Q: What does r²SCAN give for Li2PbNpO6 (R3, no. 146)?
A: The unit cell volume (hexagonal axes) is 360.3 Å³ and the number of formula units Z is 3.

Q: What does rev-vdW-DF2 give for SnBiTe3 (P21/m)?
A: The unit cell volume is 344.9 Å³ and the number of atoms in the cell is 10.